According to PBEsol, Ga2ScY5O2 in Amm2 has a unit-cell volume (20 atoms) of 394.0 Å³.
According to PBE, Ag2BaO4 in I41/a has a unit cell volume (Z = 4) of 436.8 Å³.
According to r2SCAN+rVV10, Ti2Ni3Bi3 in P4/nmm has a unit cell volume (80 atoms) of 1609 Å³.
According to PBEsol, Bi3Pb4Au4Sb in P-43m has a cell volume V (12 atoms) of 330.1 Å³.
According to MACE-MPA-0 (machine-learned potential), Ga2Al2NAs3 in Cm has a conventional cell volume (32 atoms) of 631.9 Å³.
At the AM05 level, VReB2 in Amm2 shows a unit cell volume of 74.35 Å³ and a number of atoms in the cell of 8.
According to PET-OMAD-S (machine-learned potential), Cs2K3NaH4F2 in C2 has a conventional cell volume of 545.9 Å³, a number of formula units Z of 2 and a volume per atom of 22.75 Å³.
At the PBEsol level, Ni3Pt5 in I-4m2 shows a unit-cell volume (Z = 2) of 215.2 Å³.